Simulation summary

DFT (r2SCAN) predicts that CaIrZn3 (space group #63) has a cell volume V (20 atoms) of 359.8 Å³.
PET-OMat-S (machine-learned potential) gives CrC (space group Cmcm) a unit-cell volume (8 atoms) of 65.01 Å³ and a volume per atom of 8.127 Å³.